Calculations on cubic MgZrCoIr intermetallic [No. 216] with r²SCAN yield an energy above the ground-state hull of 21 meV per atom, a cohesive energy E_c of 5.32 eV/atom, a N(E_F) of 0.39 per eV per atom, a γ_band of 3.72 mJ/(mol K²), a ρ_calc of 9.65 g/cm^3 and a formation enthalpy with spin-orbit coupling of -0.500 eV/atom.

With PBEsol+DMFT, we obtain for tetragonal ordered MgHf₀.₅Zr₀.₅RhGa [No. 115] (P4̄m2 atomic arrangement with 33% mixed pairs) a Sommerfeld parameter γ of 3.524 mJ/(mol K²).

With r²SCAN, we obtain for Mg4Ag3PtSb4 [P-43m] a mean coefficient of linear thermal expansion at T = 300 K of 15.00 ppm/°C, a Grüneisen coefficient at a temperature of 300 K of 1.836, a heat capacity at constant pressure (300 K) of 295.4 J/(mol K) and a standard entropy at 298.15 K of 456.7 J/(mol K).

With GGA-PBEsol, we obtain for tetragonal VGeSi [No. 107] a wavenumber of the lowest-lying optical phonon at the Brillouin zone centre (negative if imaginary) of 219.8 cm^-1, a mean coefficient of linear thermal expansion at T = 300 K of 9.716 ppm/°C, a linear thermal expansion coefficient perpendicular to the c axis at 300 K of 9.078 ppm/°C, a linear thermal expansion coefficient parallel to the c axis at 300 K of 10.99 ppm/°C, a Grüneisen coefficient at a temperature of 300 K of 1.716 and a heat capacity at constant pressure (300 K) of 68.49 J/(mol K).

With r²SCAN, we obtain for orthorhombic Zn₃SiAs₄ [No. 31] an energy above the ground-state hull of 110 meV per atom, a cohesive energy E_c of 2.71 eV/atom, a N(E_F) of 0.46 per eV per atom, a γ_band of 8.64 mJ/(mol K²) and a ρ_calc of 5.01 g/cm^3.

Calculations on monoclinic yttrium rhodium tin germanide Y₄RhSnGe₄ [No. 12] with r²SCAN yield an energy above the ground-state hull of 0.0 meV per atom, a cohesive energy E_c of 4.99 eV/atom, a N(E_F) of 0.38 per eV per atom, a γ_band of 9.0 mJ/(mol K²), a ρ_calc of 6.65 g/cm^3 and a formation enthalpy with spin-orbit coupling of -0.923 eV/atom.

Calculations on monoclinic silver platinum oxide Ag₂Pt₃O₈ [No. 12] with r²SCAN yield an energy above the ground-state hull of 50 meV per atom, a cohesive energy E_c of 3.95 eV/atom, a N(E_F) of 0.22 per eV per atom, a γ_band of 6.6 mJ/(mol K²), a ρ_calc of 9.12 g/cm^3 and a formation enthalpy with spin-orbit coupling of -0.472 eV/atom.

With r²SCAN, we obtain for tetragonal NbMn₃Pd₁₂ intermetallic [No. 123] an energy above the ground-state hull of 10 meV per atom, a cohesive energy E_c of 4.48 eV/atom, a N(E_F) of 0.55 per eV per atom, a γ_band of 20.6 mJ/(mol K²) and a ρ_calc of 10.64 g/cm^3.